Computed values

According to DFT (r2SCAN), B2 MgAu has a volume of the conventional unit cell of 35.03 Å³ and a number of atoms in the cell of 2.
According to DFT (r2SCAN), Er2CO (R-3m) has a unit-cell volume (hexagonal axes) of 175.6 Å³, a number of atoms in the cell of 12 and a volume per atom of 14.63 Å³.
According to rev-vdW-DF2, WHf2SSe5 (Cm, no. 8) has a cell volume of 404.1 Å³ and a number of atoms in the cell of 18.
At the PET-OMat-S (machine-learned potential) level, Lu2TeS (R-3m, no. 166) shows a unit cell volume (hexagonal axes) of 280.7 Å³ and a number of formula units Z of 3.
According to PET-OMat-S (machine-learned potential), cubic CdSe (F-43m, no. 216) has a cell volume of 239.2 Å³ and a number of formula units Z of 4.
According to r²SCAN+rVV10, BiNpCl6 (R-3, no. 148) has a unit cell volume (hexagonal axes) of 703.7 Å³ and a number of atoms in the cell of 24.
According to r²SCAN+rVV10, Cu2InAlTe4 (I-4, no. 82) has a unit cell volume (16 atoms) of 454.2 Å³.
At the r²SCAN+SOC level, HfZr4TaN6 (P3m1) shows a unit-cell volume (12 atoms) of 140.3 Å³.